First-principles data

Q: What does r²SCAN give for La₂CoNiC in P4/mmm, #123 (remark: The state that began with all its spins parallel has lost its moments, and lies 55 meV per spin above this order in r2SCAN, which is far less than parallel spins do in the model. So its spins don't follow the model, and none of these values can be relied on)?
A: The MFA critical temperature T_c is 601 K, the Weiss temperature θ_W is -364 K, the magnon bandwidth is 685 meV and the fastest spin-wave speed is 300 km s⁻¹.

Task: estimate the r2SCAN+U+rVV10 result for Na₂VBr₄ in Cmmm, #65.
Answer: MFA critical temperature T_c 12 K, Weiss temperature θ_W 12 K and magnon bandwidth 4.5 meV

Q: What does r²SCAN give for Sc₅Zn₃ in P4/mmm, #123?
A: The MFA critical temperature T_c is 371 K.

Task: estimate the r²SCAN result for Zr₃MnRh₂ in Cmmm, #65.
Answer: MFA critical temperature T_c 1400 K, Weiss temperature θ_W 1400 K and magnon bandwidth 556 meV

Task: estimate the r2SCAN+rVV10 result for C₈H₂Mn₂O₆ in R3̄, #148.
Answer: MFA critical temperature T_c 103 K, Weiss temperature θ_W -103 K, magnon bandwidth 11 meV and fastest spin-wave speed 3.8 km s⁻¹

Task: estimate the r²SCAN result for Cr₂S₃ in P2₁/m, #11.
Answer: MFA critical temperature T_c 322 K and magnon bandwidth 84 meV

Task: estimate the r²SCAN result for Ag₅OF₄ in I4/m, #87.
Answer: MFA critical temperature T_c 208 K, Weiss temperature θ_W 208 K and magnon bandwidth 224 meV